Calculated properties

tetragonal RbMnClF₄ in P4/mmm by r2SCAN+U -> magnetic moment per formula unit 0.00 μB
AgZn2InTe4 in I-42m by HSEsol -> net magnetic moment per formula unit 0.00 μB
cubic U₃Ni₃Sb₄ in I4̄3d by r2SCAN+rVV10 (remark: the magnetic order is undecided) -> net moment 2.0 μB per formula unit
ZrVAs in I4/mmm by r2SCAN+rVV10 -> net moment 0.00 μB/formula unit
NpH2 in Fm-3m by hybrid DFT (HSE06) (remark: not the ground state) -> magnetic moment per formula unit 3.46 μB
YScRu2Rh2 in Imm2 by DFT (r2SCAN) -> total magnetic moment 0.00 μB per formula unit
monoclinic Cu₂As₃P in Pc by DFT (r2SCAN) -> net moment 0.00 μB per formula unit
monoclinic CsScSn₂O₆ in C2/m by r2SCAN+rVV10 -> magnetic moment 0.00 μB per formula unit
triclinic RbRuH₂Cl₈ in P1̄ by r2SCAN+rVV10 -> magnetic moment 0.00 μB/formula unit
monoclinic Cs₄NpBr₇ in C2/m by r2SCAN+rVV10 -> magnetic moment 4.00 μB per formula unit
BiZnF7 in Pmma by r2SCAN+rVV10 -> magnetic moment 0.00 μB per formula unit
orthorhombic TaNiRuB₂ in Imm2 by DFT (r2SCAN) -> magnetic moment per formula unit 0.00 μB
Nd2PdPb in Pnma by DFT (r2SCAN) (remark: 4f moments left out; the magnetic order is undecided) -> total magnetic moment 0.4 μB/formula unit
orthorhombic BaNb₂O₆ in Pbcn by r2SCAN+rVV10 -> net moment 0.00 μB per formula unit
triclinic PCl₆ in P1̄ by r2SCAN+D4 -> net moment 0.00 μB per formula unit
K3RhHfSb3F24 in Pmm2 by DFT (r2SCAN) (remark: the magnetic order is undecided) -> net magnetic moment 3.00 μB per formula unit
hexagonal Fe₂Au₃Ge in P6₃/mmc by DFT (PBEsol) (remark: another spin order may be lower) -> net moment per formula unit 6.11 μB
orthorhombic MnFeCo₂ in Immm by DFT (PBE) (remark: another spin order may be lower) -> magnetic moment per formula unit 8.89 μB
hexagonal EuZnGe in P6₃/mmc by DFT (r2SCAN) -> net moment 7.0 μB per formula unit
monoclinic Sr₂Mg(BO₃)₂ in C2/m by r2SCAN+rVV10 -> magnetic moment 0.00 μB/formula unit
Y3Bi2Se in C2/m by r2SCAN+rVV10 -> magnetic moment 0.00 μB/formula unit
hexagonal Mo₃VTe₈ in P6̄m2 by DFT (PBE) (remark: another spin order may be lower) -> total spin moment 0.92 μB/formula unit
Zn2PN3 in Cmc21 by HSE06+D3 -> magnetic moment 0.00 μB/formula unit
SrCu2ZnO4 in I4mm by DFT (r2SCAN) -> net magnetic moment 0.00 μB/formula unit